Computed values

[r2SCAN+rVV10] monoclinic C15H17FN2O5 in P21: energy above the convex hull = 368 meV atom⁻¹, cohesive energy (E_coh) = 4.72 eV atom⁻¹, density = 1.48 g/cm^3
[r2SCAN] tetragonal intermetallic CrReAl in I4mm: calculated band gap with SOC = 0.00 eV
[r2SCAN] Y2MnIr3 in R-3m: optical reflectivity R at 450 nm = 55 %, optical reflectivity R at 550 nm = 55 %, optical reflectivity R at 633 nm = 56 %, optical reflectivity R at 650 nm = 57 %
[r2SCAN] orthorhombic intermetallic Y3Zn3In2 in Cmcm: net magnetic moment μ = 0.1 μB/atom
[r2SCAN] cubic yttrium sesquioxide, defect pair of Y-site Hf and a missing O atom (HfY–VO): pairing energy (energy cost of separating the pair) for Hf_Y⁺ + V_O²⁺ -> (Hf_Y-V_O)³⁺ = -0.43 eV, pairing energy (energy cost of separating the pair) for Hf_Y⁺ + V_O⁺ -> (Hf_Y-V_O)²⁺ = -0.27 eV, pairing energy (energy cost of separating the pair) for Hf_Y⁺ + V_O⁰ -> (Hf_Y-V_O)⁺ = 0.11 eV, pairing energy (energy cost of separating the pair) for Hf_Y⁰ + V_O⁰ -> (Hf_Y-V_O)⁰ = 0.27 eV, pairing energy (energy cost of separating the pair) for Hf_Y⁰ + V_O⁻ -> (Hf_Y-V_O)⁻ = 0.20 eV, pairing energy (energy cost of separating the pair) for Hf_Y⁻ + V_O⁻ -> (Hf_Y-V_O)²⁻ = 0.28 eV
[r2SCAN+rVV10] P63/mmc NiSb (10-10) on top of P4/nmm NaMgAs (001): shortest interatomic distance across the interface = 2.82 Å, interface dipole Δ = 2.03 eV
[r2SCAN + SOC] monoclinic cobalt palladium niobium selenide (Co2PdNb4Se12) in C2/m, conduction electrons (remark: The undoped crystal's own electrons and holes change the coefficient by 10 μV/K or more up to 10²⁰ per cm³ at 300 K, up to 10²⁰ at 600 K and up to 10²⁰ at 900 K, and the second set's often at heavier doping and lower temperature too. Those values hang on the overlap, and on giving electrons and holes the same relaxation time. r2SCAN can close a real gap): 900 K Seebeck coefficient when doped to 1e+21 carriers per cubic centimeter = -44 uV/K
[HSE06] orthorhombic BeB2C2 in Pnnm: enthalpy of formation = 0.0 eV atom⁻¹
[r2SCAN+rVV10] triclinic C8H9CuN5O3S in P-1: mean net atomic charge of Cu from Bader analysis = 1.00 e, mean net atomic charge of C from Bader analysis = 0.38 e, mean net atomic charge of O from Bader analysis = -0.56 e, mean net atomic charge of N from Bader analysis = -0.66 e, mean net atomic charge of H from Bader analysis = 0.13 e, mean net atomic charge of S from Bader analysis = -0.24 e
[PBEsol] Mn23C6 in Fm-3m, at 1.5 GPa (remark: doubtful): net magnetic moment μ = 0.4 μB/atom
[r2SCAN] orthorhombic intermetallic Hf6NbRh5 in Immm: V_zz(Nb) = -0.76 ×10²¹ V/m², niobium electric field gradient (EFG) asymmetry parameter = 0.95, magnitude of the Nb quadrupole coupling constant = 5.89 MHz, highest NQR transition frequency for Nb = 0.907 MHz
[r2SCAN] MgNi2O3(O2) in Cmcm, (010) surface: surface energy = 0.4 J/m2